* Mg3Rh4Bi in R-3m: r²SCAN energy above the convex hull 18 meV per atom, cohesive energy (E_coh) 4.12 eV/atom, density of states at the Fermi level 0.23 per eV per atom, band value of the electronic specific heat coefficient 4.40 mJ/(mol K²), mass per unit volume 9.18 g/cm3, spin-orbit-corrected formation energy per atom -0.441 eV/atom
* LuBiV2O8 in I-4m2: r²SCAN isotropically averaged linear thermal expansion coefficient (TEC) at 300 K 4.963 ppm/K, basal-plane linear expansion coefficient α⊥ at 300 K 2.793 ppm/K, αc at 300 K 9.304 ppm/K, thermodynamic Grüneisen parameter γth at 300 K 0.868, Cp(300 K) 227.4 J/(mol K), entropy at 298.15 K 259.7 J/(mol K)
* BaRuSn4 in I4/mcm: r²SCAN energy above the convex hull 101 meV per atom, cohesive energy (E_coh) 3.89 eV/atom, density of states at the Fermi level 0.24 per eV per atom, band value of the electronic specific heat coefficient 3.30 mJ/(mol K²), mass per unit volume 6.89 g/cm3, spin-orbit-corrected formation energy per atom -0.326 eV/atom
* ZnNaHSe in R-3m: r²SCAN molar heat capacity at constant volume at 50 K 28.8 J/(mol K), molar heat capacity at constant volume at 100 K 54.8 J/(mol K), molar heat capacity at constant volume at 200 K 72.0 J/(mol K), molar heat capacity at constant volume at 298 K 80.0 J/(mol K), molar heat capacity at constant volume at 600 K 90.4 J/(mol K), molar heat capacity at constant volume at 1000 K 95.6 J/(mol K)
* Y2CoIr2 in Immm: r²SCAN energy above the convex hull 20 meV per atom, cohesive energy (E_coh) 6.12 eV/atom, density of states at the Fermi level 0.60 per eV per atom, band value of the electronic specific heat coefficient 7.05 mJ/(mol K²), mass per unit volume 10.56 g/cm3, spin-orbit-corrected formation energy per atom -0.671 eV/atom
* Sr6Pd3Ga intermetallic in P21/m: r²SCAN energy above the convex hull 82 meV per atom, cohesive energy (E_coh) 3.02 eV/atom, density of states at the Fermi level 0.53 per eV per atom, band value of the electronic specific heat coefficient 12.5 mJ/(mol K²), mass per unit volume 4.41 g/cm3
* CaIrO3 in P6322: r²SCAN energy above the convex hull 84 meV per atom, cohesive energy (E_coh) 5.36 eV/atom, density of states at the Fermi level 0.43 per eV per atom, band value of the electronic specific heat coefficient 5.05 mJ/(mol K²), mass per unit volume 6.89 g/cm3, spin-orbit-corrected formation energy per atom -1.838 eV/atom
* MnFe3Al2 in Cmmm, at 2 GPa: PBEsol+DMFT electronic specific heat coefficient 71.64 mJ/(mol K²)
* Co2YLaGe2C in Cm: r²SCAN energy above the convex hull 23 meV per atom, cohesive energy (E_coh) 5.27 eV/atom, density of states at the Fermi level 0.47 per eV per atom, band value of the electronic specific heat coefficient 7.84 mJ/(mol K²), mass per unit volume 6.92 g/cm3
* HfZr2Zn intermetallic in P4/mmm: r²SCAN energy above the convex hull 34 meV per atom, cohesive energy (E_coh) 4.94 eV/atom, density of states at the Fermi level 1.04 per eV per atom, band value of the electronic specific heat coefficient 9.80 mJ/(mol K²), mass per unit volume 8.51 g/cm3, spin-orbit-corrected formation energy per atom -0.143 eV/atom
* CoSr2Ge2O7 in P-421m: r2SCAN+U molar heat capacity at constant volume at 50 K 54 J/(mol K), molar heat capacity at constant volume at 100 K 119 J/(mol K), molar heat capacity at constant volume at 200 K 192 J/(mol K), molar heat capacity at constant volume at 298 K 232 J/(mol K), molar heat capacity at constant volume at 600 K 277 J/(mol K), molar heat capacity at constant volume at 1000 K 290 J/(mol K)
* Ti2Zr2GeSi in P4mm, biaxial ε∥ = -1%, (001) plane: PBEsol+DMFT electronic specific heat coefficient 15.798 mJ/(mol K²)
* MnGe2Te4 in R-3m: r2SCAN+rVV10 vibrational contribution to the entropy at 50 K 50.4 J/(mol K), vibrational contribution to the entropy at 100 K 128.1 J/(mol K), vibrational contribution to the entropy at 200 K 233.1 J/(mol K), vibrational contribution to the entropy at 298 K 300.3 J/(mol K), vibrational contribution to the entropy at 600 K 420.0 J/(mol K), vibrational contribution to the entropy at 1000 K 508.9 J/(mol K)
* Ti2Ta3Nb intermetallic in P21/m: r²SCAN energy above the convex hull 62 meV per atom, cohesive energy (E_coh) 6.55 eV/atom, density of states at the Fermi level 1.39 per eV per atom, band value of the electronic specific heat coefficient 19.62 mJ/(mol K²), mass per unit volume 11.36 g/cm3, spin-orbit-corrected formation energy per atom 0.053 eV/atom
* Sr3Mg3In8 intermetallic in Immm: r²SCAN energy above the convex hull 13 meV per atom, cohesive energy (E_coh) 2.56 eV/atom, density of states at the Fermi level 0.32 per eV per atom, band value of the electronic specific heat coefficient 10.5 mJ/(mol K²), mass per unit volume 5.43 g/cm3
* A15 PtV3: r²SCAN vibrational contribution to the entropy at 50 K 7.2 J/(mol K), vibrational contribution to the entropy at 100 K 31.6 J/(mol K), vibrational contribution to the entropy at 200 K 80.8 J/(mol K), vibrational contribution to the entropy at 298 K 116.0 J/(mol K), vibrational contribution to the entropy at 600 K 182.8 J/(mol K), vibrational contribution to the entropy at 1000 K 233.2 J/(mol K)
* Sc3Ni2IrSn3 intermetallic in P-62m: r²SCAN energy above the convex hull 41 meV per atom, cohesive energy (E_coh) 4.95 eV/atom, density of states at the Fermi level 0.41 per eV per atom, band value of the electronic specific heat coefficient 8.73 mJ/(mol K²), mass per unit volume 8.10 g/cm3, spin-orbit-corrected formation energy per atom -0.693 eV/atom
* Mn3Rh intermetallic, thin film exposing the (111) face, thickness ~8 Å, Ir replacing the outermost Mn atoms: PBEsol+DMFT electronic specific heat coefficient 21.340 mJ/(mol K²)
* Pt3Ni5 intermetallic in I-4m2, in the Pt3Pd5 lattice: PBEsol+DMFT electronic specific heat coefficient 114.80 mJ/(mol K²)
* MgScCrS4 (magnesium scandium chromium sulfide) in Imma: r²SCAN molar heat capacity at constant volume at 50 K 23.1 J/(mol K), molar heat capacity at constant volume at 100 K 74.9 J/(mol K), molar heat capacity at constant volume at 200 K 134.4 J/(mol K), molar heat capacity at constant volume at 298 K 154.0 J/(mol K), molar heat capacity at constant volume at 600 K 169.4 J/(mol K), molar heat capacity at constant volume at 1000 K 172.9 J/(mol K)
* CuAu6Sn intermetallic in P4/mmm: r²SCAN energy above the convex hull 67 meV per atom, cohesive energy (E_coh) 3.44 eV/atom, density of states at the Fermi level 0.34 per eV per atom, band value of the electronic specific heat coefficient 6.40 mJ/(mol K²), mass per unit volume 16.13 g/cm3, spin-orbit-corrected formation energy per atom 0.019 eV/atom
* Fe2Co3Ni4 intermetallic in C2/m: r²SCAN energy above the convex hull 68 meV per atom, cohesive energy (E_coh) 4.73 eV/atom, density of states at the Fermi level 0.60 per eV per atom, band value of the electronic specific heat coefficient 12.78 mJ/(mol K²), mass per unit volume 8.84 g/cm3
* cadmium silicon diarsenide (CdSiAs2) in P-4m2: PET-OMAD-S (machine-learned potential) minimum optical phonon frequency ω_min at the Γ point (imaginary modes negative) 59.97 cm-1, isotropically averaged linear thermal expansion coefficient (TEC) at 300 K 3.597 ppm/K, thermodynamic Grüneisen parameter γth at 300 K 0.436, Cp(300 K) 91.96 J/(mol K), entropy at 298.15 K 137.48 J/(mol K) [measured: CdSiAs2 (I-42d): standard entropy 150.8 J/(mol K)]
* Ti3BO in Cmcm: r²SCAN energy above the convex hull 18 meV per atom, cohesive energy (E_coh) 6.15 eV/atom, density of states at the Fermi level 0.62 per eV per atom, band value of the electronic specific heat coefficient 7.35 mJ/(mol K²), mass per unit volume 4.94 g/cm3